Na2 S4 Sb1 Sm1 (P2/m, #10) by r2SCAN shifted to the HSE06 gap (remark: 4f levels left out) → calculated absorption threshold measured from the band-gap energy 0.36 eV, E<sub>onset</sub> (direct absorption, α = 10/μm) 3.07 eV, 589 nm absorption coefficient due to k-conserving transitions 0.00 per μm, maximum theoretical PV efficiency for a 0.5-micrometer-thick absorber (direct absorption only) 12.1 %
K3Cu3Th2S7 (Cmcm) by r2SCAN shifted to the HSE06 gap → calculated absorption threshold measured from the band-gap energy 0.56 eV, E<sub>onset</sub> (direct absorption, α = 10/μm) 3.66 eV, 589 nm absorption coefficient due to k-conserving transitions 0.00 per μm, maximum theoretical PV efficiency for a 0.5-micrometer-thick absorber (direct absorption only) 6.9 %
Rb5CoO2Se (P4/mmm) by r2SCAN+rVV10 shifted to the HSE06 gap → calculated absorption threshold measured from the band-gap energy 0.00 eV, E<sub>onset</sub> (direct absorption, α = 10/μm) 2.44 eV, 589 nm absorption coefficient due to k-conserving transitions 0.00 per μm, maximum theoretical PV efficiency for a 0.5-micrometer-thick absorber (direct absorption only) 15.2 %
Pa1 S4 Tl4 (C2/m, #12) by r2SCAN+rVV10 shifted to the HSE06 gap → calculated absorption threshold measured from the band-gap energy 0.05 eV, E<sub>onset</sub> (direct absorption, α = 10/μm) 3.82 eV, 589 nm absorption coefficient due to k-conserving transitions 3.2 per μm, maximum theoretical PV efficiency for a 0.5-micrometer-thick absorber (direct absorption only) 27.5 %
PbFePuO6 (P-31c) by r2SCAN+U shifted to the HSE06 gap → calculated absorption threshold measured from the band-gap energy 0.06 eV, E<sub>onset</sub> (direct absorption, α = 10/μm) 2.32 eV, 589 nm absorption coefficient due to k-conserving transitions 0.00 per μm, maximum theoretical PV efficiency for a 0.5-micrometer-thick absorber (direct absorption only) 19.5 %
SrTe (P63/mmc) by r2SCAN shifted to the HSE06 gap with spin–orbit coupling → calculated absorption threshold measured from the band-gap energy 0.57 eV, E<sub>onset</sub> (direct absorption, α = 10/μm) 3.33 eV, 589 nm absorption coefficient due to k-conserving transitions 0.00 per μm, maximum theoretical PV efficiency for a 0.5-micrometer-thick absorber (direct absorption only) 5.1 %
F8 K2 Pt1 (C2/m, #12) by r2SCAN shifted to the HSE06 gap → calculated absorption threshold measured from the band-gap energy 0.01 eV, E<sub>onset</sub> (direct absorption, α = 10/μm) 2.43 eV, 589 nm absorption coefficient due to k-conserving transitions 0.26 per μm, maximum theoretical PV efficiency for a 0.5-micrometer-thick absorber (direct absorption only) 14.4 %
Ti2Ni2AlBi (I-42d) by r2SCAN shifted to the HSE06 gap → calculated absorption threshold measured from the band-gap energy 0.34 eV, E<sub>onset</sub> (direct absorption, α = 10/μm) 1.37 eV, 589 nm absorption coefficient due to k-conserving transitions 61 per μm, maximum theoretical PV efficiency for a 0.5-micrometer-thick absorber (direct absorption only) 17.0 %
Cl12 Sc7 (R3, #146) by r2SCAN shifted to the HSE06 gap → calculated absorption threshold measured from the band-gap energy 0.03 eV, E<sub>onset</sub> (direct absorption, α = 10/μm) 1.73 eV, 589 nm absorption coefficient due to k-conserving transitions 17 per μm, maximum theoretical PV efficiency for a 0.5-micrometer-thick absorber (direct absorption only) 31.0 %
As2 Mg1 S4 (C2/m, #12) by r2SCAN+rVV10 shifted to the HSE06 gap → calculated absorption threshold measured from the band-gap energy 0.05 eV, E<sub>onset</sub> (direct absorption, α = 10/μm) 2.49 eV, 589 nm absorption coefficient due to k-conserving transitions 4.5 per μm, maximum theoretical PV efficiency for a 0.5-micrometer-thick absorber (direct absorption only) 29.9 %
C<sub>12</sub>H<sub>11</sub>N<sub>3</sub>O<sub>2</sub> (P-1, #2) by r2SCAN+rVV10 shifted to the HSE06 gap → calculated absorption threshold measured from the band-gap energy 0.02 eV, E<sub>onset</sub> (direct absorption, α = 10/μm) 3.79 eV, 589 nm absorption coefficient due to k-conserving transitions 0.00 per μm, maximum theoretical PV efficiency for a 0.5-micrometer-thick absorber (direct absorption only) 0.7 %
Ba1 Pb5 S6 (C2/m, #12) by r2SCAN shifted to the HSE06 gap with spin–orbit coupling → calculated absorption threshold measured from the band-gap energy 0.20 eV, E<sub>onset</sub> (direct absorption, α = 10/μm) 1.75 eV, 589 nm absorption coefficient due to k-conserving transitions 20 per μm, maximum theoretical PV efficiency for a 0.5-micrometer-thick absorber (direct absorption only) 27.5 %
Cl8 Mo1 Rb1 Tl2 (P2/m, #10) by r2SCAN+U+rVV10 shifted to the HSE06 gap → calculated absorption threshold measured from the band-gap energy 0.10 eV, E<sub>onset</sub> (direct absorption, α = 10/μm) 0.78 eV, 589 nm absorption coefficient due to k-conserving transitions 12 per μm, maximum theoretical PV efficiency for a 0.5-micrometer-thick absorber (direct absorption only) 18.9 %
NaNi2CoF8 (Cmmm) by r2SCAN+U shifted to the HSE06 gap → calculated absorption threshold measured from the band-gap energy 0.25 eV, E<sub>onset</sub> (direct absorption, α = 10/μm) 4.21 eV, 589 nm absorption coefficient due to k-conserving transitions 0.00 per μm, maximum theoretical PV efficiency for a 0.5-micrometer-thick absorber (direct absorption only) 5.4 %
Cr1 In1 O6 Ta1 (P4<sub>2</sub>nm, #102) by r2SCAN+U shifted to the HSE06 gap → calculated absorption threshold measured from the band-gap energy 0.02 eV, E<sub>onset</sub> (direct absorption, α = 10/μm) 2.37 eV, 589 nm absorption coefficient due to k-conserving transitions 2.4 per μm, maximum theoretical PV efficiency for a 0.5-micrometer-thick absorber (direct absorption only) 24.5 %
Mg1 S8 V4 (P-1, #2) by r2SCAN shifted to the HSE06 gap → calculated absorption threshold measured from the band-gap energy 0.14 eV, E<sub>onset</sub> (direct absorption, α = 10/μm) 1.60 eV, 589 nm absorption coefficient due to k-conserving transitions 34 per μm, maximum theoretical PV efficiency for a 0.5-micrometer-thick absorber (direct absorption only) 27.0 %
K4Nb2OS10 (Pca21) by r2SCAN+rVV10 shifted to the HSE06 gap → calculated absorption threshold measured from the band-gap energy 0.09 eV, E<sub>onset</sub> (direct absorption, α = 10/μm) 2.89 eV, 589 nm absorption coefficient due to k-conserving transitions 0.00 per μm, maximum theoretical PV efficiency for a 0.5-micrometer-thick absorber (direct absorption only) 11.4 %
C<sub>32</sub>H<sub>40</sub>N<sub>2</sub>S<sub>2</sub> (P-1, #2) by r2SCAN+rVV10 shifted to the HSE06 gap → calculated absorption threshold measured from the band-gap energy 0.00 eV, E<sub>onset</sub> (direct absorption, α = 10/μm) 2.43 eV, 589 nm absorption coefficient due to k-conserving transitions 0.00 per μm, maximum theoretical PV efficiency for a 0.5-micrometer-thick absorber (direct absorption only) 12.8 %
Ge2 Mn2 O7 (C2/m, #12) by r2SCAN+U shifted to the HSE06 gap → calculated absorption threshold measured from the band-gap energy 0.16 eV, E<sub>onset</sub> (direct absorption, α = 10/μm) 2.04 eV, maximum theoretical PV efficiency for a 0.5-micrometer-thick absorber (direct absorption only) 20.2 %
Rb3LiPa3S8 (R-3m) by r2SCAN+rVV10 shifted to the HSE06 gap → calculated absorption threshold measured from the band-gap energy 0.00 eV, E<sub>onset</sub> (direct absorption, α = 10/μm) 1.83 eV, 589 nm absorption coefficient due to k-conserving transitions 13 per μm, maximum theoretical PV efficiency for a 0.5-micrometer-thick absorber (direct absorption only) 24.6 %
Cr1 La2 S6 V1 (P2<sub>1</sub>/c, #14) by r2SCAN shifted to the HSE06 gap → calculated absorption threshold measured from the band-gap energy 0.22 eV, E<sub>onset</sub> (direct absorption, α = 10/μm) 2.56 eV, 589 nm absorption coefficient due to k-conserving transitions 5.7 per μm, maximum theoretical PV efficiency for a 0.5-micrometer-thick absorber (direct absorption only) 21.5 %
As4 La1 Pa1 Sr2 (P2/m, #10) by r2SCAN+rVV10 shifted to the HSE06 gap → calculated absorption threshold measured from the band-gap energy 0.23 eV, E<sub>onset</sub> (direct absorption, α = 10/μm) 1.42 eV, 589 nm absorption coefficient due to k-conserving transitions 38 per μm, maximum theoretical PV efficiency for a 0.5-micrometer-thick absorber (direct absorption only) 18.4 %
Br7 Nb3 S1 (P3m1, #156) by r2SCAN+rVV10 shifted to the HSE06 gap → calculated absorption threshold measured from the band-gap energy 0.00 eV, E<sub>onset</sub> (direct absorption, α = 10/μm) 1.86 eV, maximum theoretical PV efficiency for a 0.5-micrometer-thick absorber (direct absorption only) 30.2 %
As3 Tb1 Zn3 (P6<sub>3</sub>/mmc, #194) by r2SCAN shifted to the HSE06 gap (remark: 4f levels left out) → calculated absorption threshold measured from the band-gap energy 1.11 eV, E<sub>onset</sub> (direct absorption, α = 10/μm) 2.16 eV, 589 nm absorption coefficient due to k-conserving transitions 8.0 per μm, maximum theoretical PV efficiency for a 0.5-micrometer-thick absorber (direct absorption only) 6.9 %
Mg4 N5 Re1 (I4, #79) by r2SCAN shifted to the HSE06 gap → calculated absorption threshold measured from the band-gap energy 0.15 eV, E<sub>onset</sub> (direct absorption, α = 10/μm) 2.50 eV, 589 nm absorption coefficient due to k-conserving transitions 0.00 per μm, maximum theoretical PV efficiency for a 0.5-micrometer-thick absorber (direct absorption only) 14.3 %
CsCrGe2Br8 (P-3) by r2SCAN+U+rVV10 shifted to the HSE06 gap → calculated absorption threshold measured from the band-gap energy 0.26 eV, E<sub>onset</sub> (direct absorption, α = 10/μm) 3.46 eV, 589 nm absorption coefficient due to k-conserving transitions 0.00 per μm, maximum theoretical PV efficiency for a 0.5-micrometer-thick absorber (direct absorption only) 9.0 %
Nb1 O6 Os1 Rb1 (Cm, #8) by r2SCAN shifted to the HSE06 gap → calculated absorption threshold measured from the band-gap energy 0.15 eV, E<sub>onset</sub> (direct absorption, α = 10/μm) 2.06 eV, maximum theoretical PV efficiency for a 0.5-micrometer-thick absorber (direct absorption only) 28.0 %
P1 S1 Sc1 Se3 (P-1, #2) by r2SCAN+rVV10 shifted to the HSE06 gap → calculated absorption threshold measured from the band-gap energy 0.33 eV, E<sub>onset</sub> (direct absorption, α = 10/μm) 3.11 eV, 589 nm absorption coefficient due to k-conserving transitions 0.40 per μm, maximum theoretical PV efficiency for a 0.5-micrometer-thick absorber (direct absorption only) 15.9 %
MnFeF<sub>5</sub>·2H<sub>2</sub>O (Imma, #74) by r2SCAN+U shifted to the HSE06 gap → calculated absorption threshold measured from the band-gap energy 0.09 eV, E<sub>onset</sub> (direct absorption, α = 10/μm) 2.79 eV, 589 nm absorption coefficient due to k-conserving transitions 0.00 per μm, maximum theoretical PV efficiency for a 0.5-micrometer-thick absorber (direct absorption only) 8.6 %
Ca1 Co3 O13 P3 (P2<sub>1</sub>/m, #11) by r2SCAN+U shifted to the HSE06 gap → calculated absorption threshold measured from the band-gap energy 0.06 eV, E<sub>onset</sub> (direct absorption, α = 10/μm) 2.93 eV, 589 nm absorption coefficient due to k-conserving transitions 0.00 per μm, maximum theoretical PV efficiency for a 0.5-micrometer-thick absorber (direct absorption only) 14.8 %
Na2Mn2O3 (P43212) by r2SCAN+U shifted to the HSE06 gap → calculated absorption threshold measured from the band-gap energy 0.25 eV, E<sub>onset</sub> (direct absorption, α = 10/μm) 4.67 eV, 589 nm absorption coefficient due to k-conserving transitions 0.00 per μm, maximum theoretical PV efficiency for a 0.5-micrometer-thick absorber (direct absorption only) 13.2 %
Hf1 Mn1 S6 Sc2 (R3, #146) by r2SCAN shifted to the HSE06 gap → calculated absorption threshold measured from the band-gap energy 0.13 eV, E<sub>onset</sub> (direct absorption, α = 10/μm) 2.72 eV, 589 nm absorption coefficient due to k-conserving transitions 0.00 per μm, maximum theoretical PV efficiency for a 0.5-micrometer-thick absorber (direct absorption only) 10.3 %